DFT results

Ba7Mn(BO3)6 [R-3] by r2SCAN+U => distance to the convex hull 3 meV/atom, theoretical density 4.88 g/cm^3
Ni3CrSe4 [P-43m] by DFT-r2SCAN => theoretical density 5.76 g/cm^3